Computed values

r2SCAN+rVV10 gives U5Sb4 [P6_3/mcm] a unit-cell volume (18 atoms) of 492.5 Å³ and a volume per atom of 27.36 Å³. r2SCAN+rVV10 predicts that RbTlCaI4 [I4mm] has a unit-cell volume of 642.6 Å³ and a number of atoms in the cell of 14. rev-vdW-DF2 gives HfCl4 [P2/c] a unit-cell volume (10 atoms) of 266.0 Å³. DFT-PBE gives RuSi2 [Fm-3m] a unit-cell volume (12 atoms) of 183.0 Å³. PBEsol+D3(BJ) gives BaIn2O4 [I4/mmm] a unit-cell volume of 203.7 Å³ and a number of formula units Z of 2. DFT-r2SCAN gives BaHgO2 [P6_3/mmc] a unit-cell volume (8 atoms) of 191.4 Å³. SG4 gives Y2Ag2Ga3 [C2/m] a unit-cell volume (14 atoms) of 273.9 Å³. DFT-HSE06 gives MnFe2Al3 [P4/mmm] (remark: doubtful) a unit-cell volume of 76.79 Å³ and a number of atoms in the cell of 6. DFT-r2SCAN predicts that YbHgPb [P6_3/mmc] has a unit-cell volume of 161.2 Å³, a number of formula units Z of 2 and a volume per atom of 26.86 Å³. DFT-r2SCAN gives Sr2Rh2Sn [Fdd2] a unit-cell volume (Z = 8) of 1002 Å³ and a volume per atom of 25.04 Å³. DFT-r2SCAN gives YSc7 [Immm] a unit-cell volume (16 atoms) of 417.0 Å³. DFT-PBEsol gives Mg4CuAg2 [R-3m] a unit-cell volume (hexagonal axes, Z = 3) of 392.8 Å³. r2SCAN+U gives Ti2NbWO8 [P2/m] a unit-cell volume of 264.7 Å³ and a number of formula units Z of 2. DFT-r2SCAN gives Ca2Pt7AlAs3 [I-4m2] a unit-cell volume of 465.7 Å³ and a number of atoms in the cell of 26. DFT-r2SCAN predicts that Al4Ge3O12 [C2/m] has a unit-cell volume (Z = 2) of 367.1 Å³ and a volume per atom of 9.660 Å³. DFT-r2SCAN predicts that NiIr11PtCdSn12Bi2 [P3m1] has a unit-cell volume (28 atoms) of 566.2 Å³. DFT-r2SCAN gives CaY5P2S4 [C2/m] a unit-cell volume (24 atoms) of 528.2 Å³. DFT (LDA) gives VNbCB [R3m] a unit-cell volume (hexagonal axes, Z = 3) of 122.3 Å³. r2SCAN+rVV10 gives SnGe3Se4 [Cm] a unit-cell volume of 462.7 Å³ and a number of formula units Z of 2. DFT-r2SCAN predicts that KBaRu2O8 [C2/m] has a unit-cell volume (Z = 2) of 443.3 Å³. DFT-PBEsol gives La3RuAl2O9 [P4/mmm] a unit-cell volume (15 atoms) of 167.9 Å³. DFT-PBE gives SiC [Pmma] a unit-cell volume (Z = 2) of 43.35 Å³. r2SCAN+rVV10 predicts that CaPtBr5 [C2/c] has a unit-cell volume of 813.4 Å³ and a number of atoms in the cell of 28. PET-MAD-S 1.6+D3(BJ) (machine-learned potential) gives Cs2ZnI4 (cesium tetraiodozincate) [P2_1/m] a unit-cell volume (Z = 2) of 631.7 Å³ and a volume per atom of 45.12 Å³. PET-MAD-S 1.6 (machine-learned potential) predicts that Sn2Si5C2Ge5 [R3m] has a unit-cell volume (hexagonal axes) of 832.3 Å³ and a number of formula units Z of 3. r2SCAN+U predicts that TiV4O12 [P2_13] has a unit-cell volume (68 atoms) of 1078 Å³. DFT-r2SCAN gives Zr3Be2Si2Sb2 [P-3m1] a unit-cell volume of 163.1 Å³, a number of formula units Z of 1 and a volume per atom of 18.12 Å³. OFR2 gives Ba2SrCaTa2O9 [P-3m1] a unit-cell volume (Z = 1) of 214.8 Å³. DFT-PBEsol gives Mg3CdZn2S6 [C2] a unit-cell volume of 521.3 Å³, a number of formula units Z of 2 and a volume per atom of 21.72 Å³. r2SCAN+U gives LiMn2MoO4 [I4/mmm] a unit-cell volume (Z = 2) of 169.0 Å³. PET-OMAD-S+D3(BJ) (machine-learned potential) gives BaCa2PSb [P4mm] a unit-cell volume of 176.3 Å³ and a number of formula units Z of 1. DFT-r2SCAN predicts that Li2BaSiO4 (lithium barium orthosilicate) [P6_3cm] has a unit-cell volume of 601.4 Å³ and a number of atoms in the cell of 48.